With LDA, we obtain for orthorhombic titanium monosilicide (Cmmm) a volume of the unit cell (Z = 2) of 55.23 Å³ and a volume per atom of 13.81 Å³.

Calculations on monoclinic Cs3Tb2YSe6 (C2/m) with r2SCAN+rVV10 yield a cell volume V (Z = 2) of 769.2 Å³ and a volume per atom of 32.05 Å³.

With PET-OMat-S (machine-learned potential), we obtain for La2BiS (R-3m) a volume of the unit cell (hexagonal axes, Z = 3) of 369.9 Å³.

With LDA, we obtain for rhombohedral ScGa2AlS6 (R3) a cell volume V (hexagonal axes) of 540.8 Å³ and a number of formula units Z of 3.

With GGA-PBEsol, we obtain for rhombohedral lead zirconate (R3c) a cell volume (hexagonal axes, Z = 6) of 426.5 Å³ and a volume per atom of 14.22 Å³.

Calculations on HfZr2S3Se3 (Cm) with BEEF-vdW yield a unit cell volume of 471.3 Å³ and a number of atoms in the cell of 18.

With r²SCAN, we obtain for orthorhombic Sm2SnS5 (Pbam) a cell volume (Z = 2) of 345.8 Å³.

With r2SCAN+rVV10, we obtain for rhombohedral NaGe3SbTe5 (R3m) a unit cell volume (hexagonal axes, Z = 3) of 853.5 Å³ and a volume per atom of 28.45 Å³.

Calculations on theta-Al2Cu (I4/mcm) with GGA-PBEsol yield a volume of the conventional unit cell of 173.7 Å³, a number of atoms in the cell of 12 and a volume per atom of 14.48 Å³.

Calculations on orthorhombic SnSi2O6 (C222) with LDA yield a cell volume V of 280.3 Å³, a number of atoms in the cell of 18 and a volume per atom of 15.57 Å³.

Calculations on cubic strontium (Fm-3m) with r²SCAN yield a volume of the conventional unit cell of 228.8 Å³, a number of atoms in the cell of 4 and a volume per atom of 57.19 Å³.

With r2SCANh, we obtain for Ti2W3N5 (Cm) a unit cell volume of 391.6 Å³, a number of formula units Z of 4 and a volume per atom of 9.790 Å³.

Calculations on tetragonal Hg3BeSe4 (I-42m) with r2SCAN+rVV10 yield a cell volume (Z = 2) of 405.3 Å³.

With r²SCAN, we obtain for Ba8SbAs3 (Amm2) a conventional cell volume (24 atoms) of 950.3 Å³.

Calculations on monoclinic IrRu3Si4 (Pm) with GGA-PBE yield a conventional cell volume (8 atoms) of 109.9 Å³.

With HSE06, we obtain for trigonal Ba2NiAg3Si2 (P3m1) a conventional cell volume (8 atoms) of 192.8 Å³.

With r2SCAN+rVV10, we obtain for cubic Ag3AsSe4 (P-43m) a conventional cell volume (8 atoms) of 205.5 Å³.

Calculations on NaMgAs (P-6m2) with HSE06 yield a unit cell volume (3 atoms) of 77.41 Å³.

With SevenNet-l3i5 (machine-learned potential), we obtain for hexagonal HfCuSn (P-6m2) a unit-cell volume of 114.3 Å³, a number of atoms in the cell of 6 and a volume per atom of 19.05 Å³.

With MACE-MPA-0 (machine-learned potential), we obtain for orthorhombic Li4Mg2SiSn (Cmm2) a unit-cell volume of 564.3 Å³, a number of atoms in the cell of 32 and a volume per atom of 17.64 Å³.

Calculations on triclinic Cs2Cu2HfSe4 (P1) with r²SCAN yield a cell volume V (18 atoms) of 543.1 Å³ and a volume per atom of 30.17 Å³.

Calculations on Fe2CoSn3 (Cmmm) with r²SCAN yield a volume of the conventional unit cell (12 atoms) of 219.4 Å³.

Calculations on orthorhombic IrPSe (Pca21) with r²SCAN yield a unit-cell volume of 198.6 Å³, a number of formula units Z of 4 and a volume per atom of 16.55 Å³.

With PW91, we obtain for D022 vanadium trialuminide (I4/mmm) a unit-cell volume (Z = 2) of 118.6 Å³ and a volume per atom of 14.83 Å³.

With SevenNet-0+D3(BJ) (machine-learned potential), we obtain for rhombohedral RbK4AuSb2 (R-3m) a unit-cell volume (hexagonal axes) of 865.3 Å³, a number of atoms in the cell of 24 and a volume per atom of 36.06 Å³.

Calculations on orthorhombic BaRhP (Cmce) with r²SCAN yield a cell volume of 590.4 Å³ and a number of atoms in the cell of 24.

With PBEsol+D3, we obtain for tetragonal Ag2GaAlS4 (I-4) a cell volume V of 329.2 Å³ and a number of formula units Z of 2.

Calculations on orthorhombic VMoSiGe (Pmm2) with OFR2 yield a unit cell volume (Z = 2) of 115.7 Å³.

Calculations on triclinic CsAsH (P-1) with LDA yield a unit-cell volume of 153.0 Å³ and a number of atoms in the cell of 6.

Calculations on trigonal ordered Na1.5Li1.5Sb (P3m1) with MACE-MPA-0 (machine-learned potential) yield a unit-cell volume (8 atoms) of 196.5 Å³.

With r²SCAN, we obtain for tetragonal FeScGaAlN4 (I4/mmm) a volume of the unit cell of 312.0 Å³, a number of formula units Z of 4 and a volume per atom of 9.750 Å³.

With r2SCAN+rVV10, we obtain for monoclinic Sn2VO3(BO3) (P21/c) a unit cell volume of 474.8 Å³, a number of atoms in the cell of 40 and a volume per atom of 11.87 Å³.